Task: estimate the DFT (r2SCAN) result for ZnBeS2 (Pmc21).
Answer: electron DOS mass 0.77 m_e, hole density-of-states effective mass 0.99 m_e, minimum CB to CB+1 separation ΔE_min around the CBM 0.22 eV, lightest principal electron mass 0.28 m_e, electron effective mass in the heaviest direction 0.74 m_e and energy separation between the CBM and the opposite-spin conduction band edge 0.00 eV

Task: estimate the DFT (r2SCAN) result for corundum (Al2O3).
Answer: electron DOS mass 0.40 m_e, hole density-of-states effective mass 5.86 m_e, minimum CB to CB+1 separation ΔE_min around the CBM 2.89 eV, lightest principal electron mass 0.39 m_e, electron effective mass in the heaviest direction 0.42 m_e and energy separation between the CBM and the opposite-spin conduction band edge 0.00 eV